PBEsol, with the gap widened to HSE06's run on AlDyO₃ perovskite (remark: 4f levels left out) finished: high-frequency dielectric constant with the band gap corrected to the HSE06 value = 3.7, static relative permittivity εr with the bandgap opened to match HSE06 = 18.7